DFT results

MgSiAsP in I212121, No. 24
functional: HSE06 hybrid DFT
ion-clamped dielectric constant: 7.96
refractive index n: 2.82
optical birefringence: 0.057
sub-bandgap reflectance: 0.227
electronic part of the polarisability (αel): 14.7 Å³ per formula unit

BeHgF4 in I41/a, No. 88
functional: r2SCAN meta-GGA
ρ: 7.07 g/cm3
energy relative to competing phases: 8 meV per atom
atomization energy per atom: 3.85 eV/atom

AgNa4F5 in Immm, No. 71, Ag vacancy, in the growth that favours it most
functional: r2SCAN with HSE06 band edges
remark: further charges may be stable; Its formation energy is below zero at every Fermi level, so either the crystal takes up this defect in bulk, or a competing phase that would limit it isn't listed
defect formation energy at mid-gap: -0.83 eV

YTi2N3 in I4/mmm
functional: HSE06 hybrid DFT
computed bandgap energy: 0.00 eV

Nb3Zr in Cmcm, No. 63
functional: r2SCAN meta-GGA
real part ε1 of the complex permittivity for 633 nm light: -7.5
imaginary part of the dielectric constant at a wavelength of 633 nm: 15

Cr3GaZn2Se8 in R-3m, No. 166, at 300 K
functional: r2SCAN meta-GGA
phonon frequency below which 50% of the heat is carried for a grain size of 100 nm: 58 cm^-1
phonon frequency below which 90% of the heat is carried for a grain size of 100 nm: 147 cm^-1

ordered MoTe1.5Se0.5 in P3m1, No. 156, negative charge carriers (e⁻)
functional: r2SCAN with spin–orbit coupling
remark: The undoped crystal's own electrons and holes change the coefficient by 10 μV/K or more up to 10¹⁸ per cm³ at 600 K and up to 10¹⁹ at 900 K, and the second set's often at heavier doping and lower temperature too. Those values hang on the gap, and on giving electrons and holes the same relaxation time. r2SCAN usually makes a gap too narrow. HSE06 gives these bands a gap of 0.95 eV
maximum PF/τ at 300 K with a Seebeck coefficient of at least 100 μV/K in magnitude: 14 ×10¹⁰ W/(m K² s)

Sm4Ba3O9 in R-3c, No. 167
functional: r2SCANh
cell volume per atom: 18.1 Å³ per atom

RhFeP6 in C2/m, No. 12
functional: r2SCAN meta-GGA
mean net atomic charge of Fe from Bader analysis: 0.44 e
mean net atomic charge of Rh from Bader analysis: -0.02 e
mean net atomic charge of P from Bader analysis: -0.07 e

Zn5HfSc2 in I4/mmm, No. 139
functional: r2SCAN meta-GGA
number of 3d electrons per scandium atom in filled states: 2.2
occupied Sc 3d band center relative to the Fermi level: -1.75 eV
number of 5d electrons per hafnium atom in filled states: 4.0
occupied Hf 5d band center relative to the Fermi level: -2.42 eV
number of 3d electrons per zinc atom in filled states: 9.9
occupied Zn 3d band center relative to the Fermi level: -7.66 eV

amorphous Si56Ba34B10 oxynitride with 25% N
functional: r2SCAN+rVV10
remark: a learned potential made the glass
vL: 4.67 km s⁻¹
shear sound velocity: 2.52 km s⁻¹

AlFe8Nb3 in R3m, No. 160
functional: r2SCAN meta-GGA
Nb 4d partial density of states at the Fermi level per eV per Nb atom: 1.23
Fe 3d partial density of states at the Fermi level per eV per Fe atom: 0.53
Al 3p partial density of states at the Fermi level per eV per Al atom: 0.25

Bi2O3 in P-421c, No. 114, -0.5% uniaxial strain along [110]
functional: HSE06 hybrid DFT
a: 7.874 angstrom
unit-cell edge length c: 5.670 angstrom
ρ: 8.805 g/cm3
mean NN distance: 2.100 angstrom
d_min(O–first shell): 2.095 angstrom
largest O–ligand distance in the first coordination shell: 2.377 angstrom
experimental value: unstrained Bi2O3 (β, P-421c): a = 7.743, c = 5.631 Å; unstrained Bi2O3 (β, tetragonal, P-421c): density = 9.14 g/cm³

ordered Hf0.5Zr0.5N in P321, No. 150
functional: v2-sregTM
average DOS within approximately ±0.4 eV of the Fermi level: 0.541 states/eV per atom

Pn-3m SiC2N4(110) on Fm-3m Li2S(110)
functional: r2SCAN+rVV10
shortest distance across the interface: 1.89 angstrom

HgTi in P4/mmm, No. 123
functional: PBEsol+SOC
computed bandgap energy: 0.00 eV